DFT results

r2SCAN+rVV10 run on Ba₂Cu₂Cd₂S₅ in C2/m finished: magnetic moment = 0.00 μB per formula unit